DFT (r2SCAN) run on YMoN3 (C2/c) finished: r2SCAN gap to mean electron mass ratio Eg/me* = 1.41 eV/mₑ